compound; space group; theory; result
Y2CuS2O14Te2; P-1; r²SCAN; "avg. Bader vol. (Y) 12.3 Å3; avg. Bader vol. (Cu) 8.9 Å3; avg. Bader vol. (Te) 17.9 Å3; avg. Bader vol. (S) 3.5 Å3; avg. Bader vol. (O) 14.6 Å3"
Ca3InN3; Cmcm; r²SCAN shifted to the HSE06 gap; "calculated energy difference ΔE (absorption onset minus band gap) 0.05 eV; lowest photon energy with direct absorption coefficient α_dir ≥ 10 μm⁻¹ 2.00 eV; α_dir(589 nm) 12 per μm; ideal solar conversion efficiency of a 0.5 micron thick PV cell without phonon-assisted absorption 27.5 %"